First-principles data

MgGa10O16 (space group No. 160) (temperature: 300, grain: 20) was studied in PBEsol, where its phonon contribution to the thermal conductivity along c at 300 K (Peierls–Boltzmann equation, GGA-PBEsol) equals 12.41 W/m-K.